DFT results

Crystal, Space group, Functional, net magnetization [Bohr magnetons per atom]
hexagonal uranium pentoxide, "P63/mmc, #194", r2SCAN, 0.00